{"compound": "YScO2S", "space_group": "P2_1/m", "method": "DFT (r2SCAN)", "average Bader charge of Y [e]": 2.17, "average Bader charge of Sc [e]": 2.04, "average Bader charge of O [e]": -1.39, "average Bader charge of S [e]": -1.44}
{"compound": "hexagonal cerous oxide", "method": "r²SCAN+U", "average Bader charge of Ce [e]": 2.08, "average Bader charge of O [e]": -1.38}
{"compound": "SrAg2GaSn", "space_group": "Imm2", "method": "DFT (r2SCAN)", "average Bader charge of Sr [e]": 1.41, "average Bader charge of Ag [e]": -0.48, "average Bader charge of Ga [e]": -0.27, "average Bader charge of Sn [e]": -0.18}
{"compound": "GaAl2Te3", "space_group": "C2/m", "method": "r²SCAN+rVV10", "average Bader charge of Ga [e]": 0.02, "average Bader charge of Te [e]": -1.07}